{"formula": "PtCoO2 (01-12)/Bi2O2Se (101) interface", "xc": "r2SCAN+rVV10", "remark": "this method failed a lab check: work of separation", "work of interfacial separation [J/m2]": 1.06}
{"formula": "Ca2InGaTe5", "sg": "Cmc2_1", "xc": "r2SCAN+rVV10", "principal EFG component V_zz at the In site [×10²¹ V/m²]": 1.99, "In quadrupolar asymmetry parameter η_Q": 0.29, "modulus of the indium nuclear quadrupole coupling e²Qq/h [MHz]": 37.2, "position of the highest-frequency peak in the indium NQR spectrum [MHz]": 6.15, "principal EFG component V_zz at the Ga site [×10²¹ V/m²]": -1.89, "Ga quadrupolar asymmetry parameter η_Q": 0.65}
{"formula": "Mo4Fe", "sg": "I4/m", "xc": "DFT (PBEsol)", "mean atomic volume [Å^3/atom]": 14.5}
{"formula": "TmRuF7", "sg": "P21/m", "xc": "HSE06 hybrid DFT", "remark": "4f levels left out", "calculated minimum vertical gap between the valence and conduction bands [eV]": 2.63}
{"formula": "Ga3N2As", "sg": "P3m1", "case": "neutral vacancy on the N sublattice (V_N) (site 3 of 4), 36-site supercell", "xc": "r2SCAN meta-GGA", "average DOS within approximately ±0.4 eV of the Fermi level [states/eV per atom]": 0.137}
{"formula": "Pd15Sn4Bi", "sg": "P4/mmm", "xc": "r2SCAN meta-GGA", "400–700 nm absorption cross section per volume of a sphere in water in the small-particle limit [μm²/μm³]": 13, "700–1350 nm absorption cross section per volume of a sphere in water in the small-particle limit [μm²/μm³]": 2.6}
{"formula": "a-Ga0.7Ba0.3O1.35 deposited on 4H-SiC", "xc": "r2SCAN with hybrid band edges", "remark": "a learned potential made the glass", "VBO (barrier for holes from 4H-SiC into Ga0.7Ba0.3O1.35) [eV]": 2.371}
{"formula": "AgS2O7", "sg": "P-1", "xc": "r2SCAN meta-GGA", "E_form [eV atom⁻¹]": -1.07}
{"formula": "Pd8AgGe2", "sg": "Immm", "xc": "r2SCAN meta-GGA", "average Bader volume of Pd [Å^3]": 16.0, "average Bader volume of Ag [Å^3]": 14.9, "average Bader volume of Ge [Å^3]": 12.8}
{"formula": "HfTi2N3", "sg": "Immm", "xc": "r2SCAN meta-GGA", "visible light transmission (VLT) through a 10 nm film [%]": 69, "energy width ΔE of the hyperbolic window [eV]": 0.00, "average interband ε₂ between 800 and 2500 nm": 21}
{"formula": "(21-31) Ta7Ru6B8 surface", "sg": "P6/m", "xc": "r2SCAN meta-GGA", "specific surface energy [J/m2]": 3.07}
{"formula": "La3Ni2C6", "sg": "I4/mmm", "xc": "DFT (PBEsol)", "average DOS within approximately ±0.4 eV of the Fermi level [states/eV per atom]": 0.708}
{"formula": "Hf2CN4", "sg": "P-3m1", "xc": "DFT-LDA", "mean atomic volume [Å^3/atom]": 11.8}
{"formula": "NASICON-type CsHf2(PO4)3", "case": "evaluated at temperature T = 300 K", "xc": "r2SCAN meta-GGA", "cubic anharmonicity of the forces at classical thermal amplitudes as a percentage of the harmonic term": 13, "percent of heat-carrying phonon scattering due to four-phonon processes": 20, "percent of lattice heat conduction due to interband phonon tunneling": 18}
{"formula": "KBaAs", "sg": "P-62m", "xc": "DFT (PBEsol)", "shear modulus (VRH average) [GPa]": 14.38, "Hill-averaged Young's modulus [GPa]": 36.73, "elastic tensor component C11 [GPa]": 44.75, "elastic tensor component C12 [GPa]": 20.95, "elastic tensor component C13 [GPa]": 15.63}
{"formula": "UNF", "sg": "P4/nmm", "xc": "r2SCAN meta-GGA", "electron effective mass m* [m0]": 7.10}